Computed values

LDA gives Co₉WTa₂ (#160) a unit-cell volume (hexagonal axes) of 399.0 Å³, a number of formula units Z of 3 and a volume per atom of 11.08 Å³.
r2SCAN+U predicts that NbTiFeO₆ (#102) has a cell volume (18 atoms) of 196.2 Å³.
Tersoff (force field) gives hexagonal-diamond germanium (#194) a volume of the conventional unit cell (4 atoms) of 90.51 Å³.
r2SCAN+rVV10 predicts that CaBe4SiAs2 (R-3m) has a volume of the unit cell (hexagonal axes) of 371.8 Å³ and a number of atoms in the cell of 24.